CsBi2ClF6 [Imm2, orthorhombic] | r2SCAN+rVV10 | formation energy per atom: -2.57 eV per atom
CsAgSiAs2 [Cccm, orthorhombic] | r2SCAN | formation energy per atom: -0.37 eV per atom
AcTe3S [P21/m, monoclinic] | r2SCAN+rVV10 | formation energy per atom: -1.19 eV per atom
HfSnSe4 [I-4, tetragonal] | PBEsol | formation energy per atom: -0.57 eV per atom
Ba2SrNb2O8 [P21/m, monoclinic] | r2SCAN | formation energy per atom: -3.15 eV per atom
VMnCo2 [Fm-3m, cubic] | r2SCAN | formation energy per atom: -0.21 eV per atom
MgCuAs [Pnma, orthorhombic] | r2SCAN | formation energy per atom: -0.43 eV per atom
ScNiP [P63/mmc, hexagonal] | PBE | formation energy per atom: -1.17 eV per atom